rev-vdW-DF2 gives gray tin (Sn) a cell volume V (8 atoms) of 288.9 Å³. r²SCAN predicts that GeN4Si2 [I-42d] has a conventional cell volume of 283.1 Å³, a number of formula units Z of 4 and a volume per atom of 10.11 Å³. TPSSh predicts that BiGaO6Zn2 [R3] has a volume of the unit cell (hexagonal axes) of 334.2 Å³ and a number of formula units Z of 3. EAM (force field) gives dhcp Co a volume of the unit cell of 44.60 Å³ and a number of atoms in the cell of 4. SevenNet-l3i5+D3(BJ) (machine-learned potential) predicts that ClCsFRb [P4mm] has a volume of the unit cell of 135.6 Å³ and a number of atoms in the cell of 4. LAK gives Sc3Al2As3Se3 [Pmm2] a volume of the conventional unit cell (Z = 1) of 316.7 Å³. r²SCAN gives Pt5W [P-62m] a unit-cell volume (6 atoms) of 91.86 Å³. HSEsol predicts that GaNaS4Si [I-4] has a unit cell volume of 324.2 Å³ and a number of atoms in the cell of 14. r2SCAN+rVV10 predicts that Ga2LaP3 [Imm2] has a unit cell volume of 3554 Å³ and a number of atoms in the cell of 156. r²SCAN predicts that AlNd2Rh2 [C2/c] has a volume of the conventional unit cell (Z = 4) of 429.6 Å³. LDA gives In3GaN4 [Pm] a unit cell volume (8 atoms) of 113.5 Å³. SevenNet-0 (machine-learned potential) predicts that Cu2Ga4Sc [R-3m] (remark: doubtful: it relaxed to a cell whose proportions differ from the given one's by over 8%) has a unit cell volume (hexagonal axes) of 341.4 Å³ and a number of formula units Z of 3. LDA gives H2ILa [R-3m] a cell volume (hexagonal axes, Z = 6) of 466.2 Å³. r²SCAN predicts that Cu3Ni3Sn2 [Pm] has a unit cell volume (Z = 1) of 105.3 Å³. LDA gives AsK4Mg4Sb3 [I4mm] a unit-cell volume of 690.8 Å³ and a number of formula units Z of 2. r²SCAN predicts that ZrNb3Al2C2 [P3m1] has a volume of the unit cell of 121.2 Å³ and a number of formula units Z of 1.